orthorhombic BaSi2 [Pnma, no. 62], electron carriers | r²SCAN+SOC (remark: The undoped crystal's own electrons and holes change the coefficient by 10 μV/K or more up to 10¹⁸ per cm³ at 900 K, and the second set's often at heavier doping and lower temperature too. Those values hang on the gap, and on giving electrons and holes the same relaxation time. r2SCAN usually makes a gap too narrow. HSE06 gives these bands a gap of 1.28 eV) | Seebeck coefficient at 600 K (doping 1e+18 per cm³) -678 μV/K | Seebeck coefficient at 600 K (doping 1e+19 per cm³) -481 μV/K | Seebeck coefficient at 600 K (doping 1e+20 per cm³) -292 μV/K | Seebeck coefficient at 600 K (doping 1e+21 per cm³) -132 μV/K